Within DFT-HSE06, the (10-14) surface of LiTbSe2 (R-3m) (ending in LiTbSe2 over LiTbSe2, from the bulk band edges) (remark: 4f levels left out) is found to have a surface ionization energy of 5.5 eV.
RbGaUBr6 (rubidium gallium uranium bromide) (P-31c) was studied in r2SCAN+U, where its effective density of valence states at 300 K equals 2.1e+20 per cm³, its distance to the next valence band of its spin equals 0.00 eV and its distance to the valence top of the other spin equals 0.26 eV.
ZnMo2O6 (zinc molybdenum oxide) (P321) (double counting: following, bands: r2scan, kelvin: 600) was studied in r2SCAN+DMFT at 600 K, where its magnetic ions' share of the states at the poorer edge of the gap by DMFT, taken as 0 if there is no gap or a wide band sets it equals 0.00 %.
CsBaHgF6 (cesium barium mercury fluoride) (Imma) was studied in DFT-HSE06, where its sizes of the largest moments within atomic spheres (Hg) equals 0.35 μB and its sizes of the largest moments within atomic spheres (F) equals 0.17 μB.
NaPtIn5 (P4/mmm) was studied in DFT-r2SCAN, where its states at the Fermi level equals 0.36 per eV per atom.
Dy2CBrCl (P3m1) was studied in r2SCAN+rVV10, where its mean electron effective mass equals 0.48 electron masses.
the Mg-Co-Ga compound MgCo3Ga2 (P4/mmm) was studied in DFT-r2SCAN, where its log moment slope with log volume equals 3.41 and its hydrostatic bulk modulus equals 109 GPa.
Na2ZnTi3O8 (R3m) was studied in r2SCAN shifted to the HSE06 gap, where its refractive index at 589 nm (across c) equals 2.16 and its refractive index at 589 nm (along c) equals 1.89.
AgBS2 (I-42d) was studied in GW (G0W0@r2SCAN), where its calculated least direct gap equals 3.34 eV, its quasiparticle weight at valence top equals 0.78, its quasiparticle weight at conduction bottom equals 0.81, its calculated band gap with spin-orbit coupling equals 3.16 eV and its calculated least direct gap with spin-orbit coupling equals 3.33 eV.
Within r2SCAN+U, NaLiPuCl6 (sodium lithium plutonium chloride) (P-31c) is found to have a calculated band gap of 1.6 eV.
Within DFT-r2SCAN, a (10-11) slab of Ho-Zn compound Ho2Zn17 (R-3m) (Zn termination above 4 Zn) is found to have a work function of 4.4 eV.
Within DFT-r2SCAN, the Zr-Co-Ir compound Zr3Co2Ir (Cmmm) is found to have a mean interband ε2 from 800 to 2500 nm of 26.
Within DFT-r2SCAN, CoV3S8 (P63mc) is found to have a site moments (V) of 0.82 μB.
Pb3P6O6N8 (P-3) was studied in DFT-HSE06, where its calculated least direct gap equals 4.06 eV, its calculated band gap with spin-orbit coupling equals 3.61 eV and its calculated least direct gap with spin-orbit coupling equals 3.64 eV.
Ba3MnBi2O9 (barium manganese bismuth oxide) (P-3m1) was studied in CHGNet 0.3.0 (machine-learned potential), where its bulk modulus equals 105 GPa.
Within DFT (LDA), AlScN2 (aluminum scandium nitride) (C2/m) (+3% biaxial strain parallel to (100), zero out-of-plane strain) is found to have a calculated smallest direct gap of 1.178 eV.